[DFT-r2SCAN] GaIn3Sb2As6 (P3m1, no. 156), lattice parameters set to In3GaAl2As6 values: mean nearest-neighbour distance = 2.526 Å, average of the 4 shortest interatomic distances from the Sb site = 2.686 Å
[DFT-r2SCAN] IrHf2Si2 (P4/mbm, no. 127), shear strain of +4.5% between the [100] and [001] directions: mean nearest-neighbour distance = 2.499 Å, distance from hafnium to the closest atom in its first coordination shell = 2.666 Å, d_max from Hf to its first coordination shell = 3.274 Å
[DFT-HSE06] HgPbSrO2Cl2 (Cm, no. 8), lattice parameters set to BaPbHgO2Cl2 values: mean nearest-neighbour distance = 2.439 Å, average of the 3 shortest interatomic distances from the Sr site = 2.564 Å
[DFT-r2SCAN] In4BAs3Sb2 (Cm, no. 8), (001) in-plane biaxial strain of +2%, no out-of-plane cell relaxation: mean nearest-neighbour distance = 2.499 Å, distance from antimony to the closest atom in its first coordination shell = 2.340 Å, d_max from Sb to its first coordination shell = 2.508 Å